ZrPd$_{8}$Sn$_{2}$ (space group C2/m, #12) by r2SCAN → permittivity at 633 nm (ε1) 2.5, permittivity at 633 nm (ε2) 23
Pd$_{2}$AuGa$_{8}$ (space group C2/m, #12) by r2SCAN → permittivity at 633 nm (ε1) -15, permittivity at 633 nm (ε2) 39
Ti$_{4}$CAs$_{2}$N (space group P$\bar{3}$m1, #164) by r2SCAN → permittivity at 633 nm (ε1) 3.3, permittivity at 633 nm (ε2) 20
Sr$_{4}$Ag$_{3}$Au (space group Pmm2, #25) by r2SCAN → permittivity at 633 nm (ε1) -6.8, permittivity at 633 nm (ε2) 9.4
RuPdPt2 (space group P4/mmm) by r2SCAN → permittivity at 633 nm (ε1) -26, permittivity at 633 nm (ε2) 28
CaSc$_{3}$In$_{4}$ (space group R$\bar{3}$m, #166) by r2SCAN → permittivity at 633 nm (ε1) 0.74, permittivity at 633 nm (ε2) 20
BaMgAlSn$_{2}$ (space group I$\bar{4}$m2, #119) by r2SCAN → permittivity at 633 nm (ε1) 9.6, permittivity at 633 nm (ε2) 22
MgPt$_{6}$Sb (space group P4/mmm, #123) by r2SCAN → permittivity at 633 nm (ε1) 6.6, permittivity at 633 nm (ε2) 35
CaMg$_{2}$Zn$_{2}$Sn$_{2}$ (space group R$\bar{3}$m, #166) by r2SCAN → permittivity at 633 nm (ε1) 8.9, permittivity at 633 nm (ε2) 32
VMnB$_{4}$ (space group I$\bar{4}$m2, #119) by r2SCAN → permittivity at 633 nm (ε1) 1.3, permittivity at 633 nm (ε2) 24
Y$_{3}$PtTe (space group P2$_{1}$/m, #11) by r2SCAN+rVV10 → permittivity at 633 nm (ε1) -0.83, permittivity at 633 nm (ε2) 12
LaMg$_{8}$Zn$_{4}$ (space group I4/mmm, #139) by r2SCAN → permittivity at 633 nm (ε1) -24, permittivity at 633 nm (ε2) 25
Li$_{3}$Pd$_{2}$Sn (space group Fddd, #70) by r2SCAN → permittivity at 633 nm (ε1) -7.7, permittivity at 633 nm (ε2) 14
Pd$_{8}$Si$_{2}$Se (space group C2/m, #12) by r2SCAN → permittivity at 633 nm (ε1) -3.5, permittivity at 633 nm (ε2) 19
Mg3GeN (space group Pm-3m) by r2SCAN → permittivity at 633 nm (ε1) -1.0, permittivity at 633 nm (ε2) 3.4
Ta$_{3}$RuRh$_{2}$ (space group Imma, #74) by r2SCAN → permittivity at 633 nm (ε1) 8.7, permittivity at 633 nm (ε2) 22
La$_{3}$Pt$_{4}$Ga$_{2}$ (space group C2/m, #12) by r2SCAN → permittivity at 633 nm (ε1) -2.3, permittivity at 633 nm (ε2) 13
YFe$_{2}$Ge$_{2}$ (space group I4/mmm, #139) by r2SCAN → permittivity at 633 nm (ε1) -0.93, permittivity at 633 nm (ε2) 16
Ca$_{2}$Sn$_{2}$As$_{3}$ (space group C2/m, #12) by r2SCAN+rVV10 → permittivity at 633 nm (ε1) 7.4, permittivity at 633 nm (ε2) 11
Ta$_{3}$Rh$_{2}$Ir (space group P4/mmm, #123) by r2SCAN → permittivity at 633 nm (ε1) 9.6, permittivity at 633 nm (ε2) 21
La4ZnGeO (space group Cmcm) by r2SCAN → permittivity at 633 nm (ε1) -3.0, permittivity at 633 nm (ε2) 16
NiP$_{4}$ (space group C2/m, #12) by r2SCAN → permittivity at 633 nm (ε1) -0.61, permittivity at 633 nm (ε2) 12
Ti$_{4}$AlGe$_{6}$Si (space group I$\bar{4}$m2, #119) by r2SCAN → permittivity at 633 nm (ε1) 11, permittivity at 633 nm (ε2) 26
LaNiCu$_{2}$ (space group R3m, #160) by r2SCAN → permittivity at 633 nm (ε1) -5.4, permittivity at 633 nm (ε2) 16
RuPt$_{4}$ (space group R$\bar{3}$m, #166) by r2SCAN → permittivity at 633 nm (ε1) -28, permittivity at 633 nm (ε2) 26
VMnNiPt (space group Pmmm, #47) by r2SCAN → permittivity at 633 nm (ε1) 11, permittivity at 633 nm (ε2) 52
TbPd2Si2 (space group I4/mmm) by r2SCAN → permittivity at 633 nm (ε1) -5.5, permittivity at 633 nm (ε2) 12
Y$_{2}$RhAgGa$_{4}$ (space group Amm2, #38) by r2SCAN → permittivity at 633 nm (ε1) -0.62, permittivity at 633 nm (ε2) 20
rhodium monogermanide (space group P2$_{1}$/c, #14) by r2SCAN → permittivity at 633 nm (ε1) 9.9, permittivity at 633 nm (ε2) 21
Ca$_{8}$RhAg$_{2}$ (space group C2/m, #12) by r2SCAN → permittivity at 633 nm (ε1) -7.7, permittivity at 633 nm (ε2) 6.7
Tb$_{2}$ReB$_{6}$ (space group Pbam, #55) by r2SCAN → permittivity at 633 nm (ε1) 10, permittivity at 633 nm (ε2) 12
LaSbTe (space group P4/nmm, #129) by r2SCAN+rVV10 → permittivity at 633 nm (ε1) 3.8, permittivity at 633 nm (ε2) 4.2